Computed values

MgGa₂ [I4/mmm] was studied in r2SCAN, where its cell volume V (Z = 2) equals 109.8 Å³.
MgFe₂ [Fd-3m] was studied in r2SCAN, where its cell volume equals 348.7 Å³ and its number of formula units Z equals 8.
KCl₂F [R3m] was studied in HSE06, where its unit-cell volume (hexagonal axes) equals 352.1 Å³ and its number of formula units Z equals 3.
Within PET-MAD-S 1.6+D3(BJ) (machine-learned potential), Al5P2As3 [Imm2] is found to have a unit cell volume of 432.4 Å³ and a number of atoms in the cell of 20.
Li₂Si₄O₉ [R3] was studied in r2SCAN+rVV10, where its cell volume (hexagonal axes) equals 1864 Å³ and its number of atoms in the cell equals 135.
Within r2SCAN, InGa₄As₃NSb [Cm] is found to have a unit cell volume of 442.2 Å³, a number of atoms in the cell of 20 and a volume per atom of 22.11 Å³.
Within r2SCAN, Bi₁₆CuZr₁₅O₅₆ [P1] is found to have a unit cell volume of 1299 Å³ and a number of formula units Z of 1.
SrIn₂ [Imma] was studied in HSE06, where its unit cell volume equals 360.6 Å³ and its number of atoms in the cell equals 12.